First-principles data

1. NaIBr2 [C2/m]: BLYP volume of the unit cell 336.5 Å³, number of atoms in the cell 8
2. HgZnSeTe [R3m]: CHGNet 0.3.0 (machine-learned potential) (remark: doubtful: it relaxed to a cell whose proportions differ from the given one's by over 8%) volume of the unit cell (hexagonal axes) 348.8 Å³, number of formula units Z 3, volume per atom 29.07 Å³
3. Y4AlBi5 [I4/m]: PET-OMAD-S (machine-learned potential) volume of the unit cell (20 atoms) 593.6 Å³
4. MgIr [Cmmm]: DFT (r2SCAN) volume of the unit cell (12 atoms) 181.1 Å³